According to r2SCAN+D3(BJ), BiIn2TiTe6 (space group Cm) has a D(E) averaged from about 0.2 eV below to about 0.2 eV above E_F of 0.460 states/eV per atom.
At the r2SCAN+rVV10 with HSE06 band edges level, La4O4Se3(100) on cubic germanium telluride (100) shows a valence band offset E_v(La4O4Se3) − E_v(GeTe) of -1.80 eV and a conduction band offset E_c(La4O4Se3) − E_c(GeTe) of 0.15 eV.
According to DFT-r2SCAN, Zr3NiIr2Al3 (space group P-62m) has an electric field gradient V_zz at Zr of 6.51 ×10²¹ V/m², a (V_xx − V_yy)/V_zz at the Zr site of 0.33, an unsigned quadrupole coupling constant (QCC) of Zr of 27.7 MHz, a highest ν_NQR(Zr) of 8.14 MHz, an electric field gradient V_zz at Ni of 2.75 ×10²¹ V/m² and a (V_xx − V_yy)/V_zz at the Ni site of 0.00.
At the r2SCAN+D3(BJ) level, ClF5 (space group Cmc21) shows a lowest zone-centre optic mode frequency (negative when imaginary) of -25.40 cm-1.
According to DFT-PBEsol, Ag2TaPO6 (space group P-1) has an average electron effective mass of 0.63 m_0.
According to DFT-r2SCAN, Ba2Ag5Zn5 (space group Pmmm) has a formation energy from the elements of -0.2 eV atom⁻¹.
According to r2SCAN with HSE06 band edges, Nb3Cu deposited on a-Al2O3 (remark: a learned potential made the glass; doubtful) has a hole injection barrier of 4.48 eV.
According to r2SCAN+U, CuFe2H2As2O10 (space group P-1) has a cell volume per atom of 11 Å³/atom.
Measurements on unstrained SiO2 (amorphous, fused silica) find a band gap of 9.0 eV (298 K). At the TASK level, orthorhombic tridymite (SiO2) (space group C222_1) (-1% biaxial strain in the (100) plane) shows a calculated VBM–CBM gap of 8.8 eV.
According to r2SCAN+rVV10, Ba4SnTeBr2 (space group P2/m) has a nearest-neighbour bond length d(Ba–Sn) of 3.35 angstrom, a nearest-neighbour bond length d(Ba–Br) of 3.45 angstrom and a nearest-neighbour bond length d(Ba–Te) of 3.47 angstrom.
At the DFT-HSE06 level, Y3In4 (space group R-3) shows a D(E) averaged from about 0.4 eV below to about 0.4 eV above E_F of 0.532 states/eV per atom.
At the DFT-r2SCAN level, Fe8Al3 (space group R-3m) (no spin) shows a lattice parameter a of 3.919 angstrom, a c-axis lattice parameter of 26.96 angstrom, a crystal density of 7.331 g/cm³ and a nearest-neighbor distance averaged over all atoms of 2.397 angstrom.